r2SCAN+U gives HoMnO3 [P63cm] an elastic stiffness constant C33 of 339 GPa, an elastic stiffness constant C44 of 103 GPa and an elastic stiffness constant C66 of 59.1 GPa.
optB88-vdW predicts that InP has an elastic stiffness constant C33 of 86.3 GPa, an elastic stiffness constant C44 of 40.2 GPa and an elastic stiffness constant C66 of 40.2 GPa. As measured, InP (F-43m) has a C44 of 44.2 GPa (zinc blende, 300 K).
GGA-PBEsol predicts that tetragonal Sn2GaPtBa [I4mm] has an elastic stiffness constant C33 of 113.8 GPa, an elastic stiffness constant C44 of 36.26 GPa and a Poisson's ratio (Hill) of 0.286.
LDA gives hexagonal TaLiO2 [P63/mmc] an elastic stiffness constant C33 of 270.8 GPa, an elastic stiffness constant C44 of 70.60 GPa, a Poisson's ratio (Hill) of 0.228, a polycrystalline longitudinal sound velocity of 5.898 km s⁻¹, a polycrystalline transverse sound velocity of 3.501 km s⁻¹ and a Debye temperature derived from elastic moduli of 551.4 K.
rVV10 gives TaBS [R-3m] an elastic stiffness constant C33 of 85.97 GPa, an elastic stiffness constant C44 of 17.93 GPa and a Poisson's ratio (Hill) of 0.251.
MS2 gives orthorhombic Mg10Si3O18H4 [Pnn2] an elastic stiffness constant C33 of 289 GPa, an elastic stiffness constant C44 of 90.9 GPa and an elastic stiffness constant C66 of 90.6 GPa.
r²SCAN gives tetragonal Al2NiIr2MnHf2 [P-4m2] (in the Ti2MnIr2NiAl2 lattice) an elastic stiffness constant C33 of 399.0 GPa, an elastic stiffness constant C44 of 136.0 GPa, a Poisson's ratio (Hill) of 0.338, a polycrystalline longitudinal sound velocity of 5.676 km s⁻¹, a polycrystalline transverse sound velocity of 2.811 km s⁻¹ and a Debye temperature derived from elastic moduli of 395.8 K.
HSE06+D3 gives rhombohedral CuSiO3·H2O [R-3] an elastic stiffness constant C33 of 180 GPa, an elastic stiffness constant C44 of 45.5 GPa and an elastic stiffness constant C66 of 44.2 GPa.